DFT results

1. CNZr₄ (Cmmm, #65): MS1 unit cell volume (12 atoms) 199.4 Å³, volume per atom 16.62 Å³
2. SiTi₃ (Fm-3m, #225): r²SCAN unit cell volume 247.3 Å³, number of formula units Z 4